DFT results

Formula, Functional, Remark, Result
"crystalline Hf₃ZrN₄/amorphous alumina, with 7 O/nm² at the interface", r2SCAN, a learned potential made the glass, work function of the parted electrode 4.804 eV
largely disordered La3Lu on amorphous ZrO2, r2SCAN, a learned potential made the glass, work function of the parted electrode 2.870 eV; unrelaxed work of separation 4.692 J/m²
crystalline Mo₃Ta/amorphous hafnium silicate, r2SCAN, a learned potential made the glass, work function of the parted electrode 4.493 eV; unrelaxed work of separation 2.005 J/m²
RuSc on amorphous Al2O3, r2SCAN, a learned potential made the glass, work function of the parted electrode 2.95 eV; unrelaxed work of separation 3.28 J/m²
AlMo/amorphous zirconia, r2SCAN, a learned potential made the glass, work function of the parted electrode 4.16 eV; unrelaxed work of separation 2.47 J/m²
antimony/amorphous zirconia, r2SCAN, a learned potential made the glass, work function of the parted electrode 4.34 eV; unrelaxed work of separation 0.275 J/m²
largely disordered Zn3Zr on amorphous HfO2 with 4.5 O/nm² between them, r2SCAN, a learned potential made the glass, work function of the parted electrode 4.594 eV
"crystalline Ti₃ZrN₄/amorphous hafnium silicate, with 2 O/nm² at the interface", r2SCAN, a learned potential made the glass, work function of the parted electrode 4.021 eV; unrelaxed work of separation 2.064 J/m²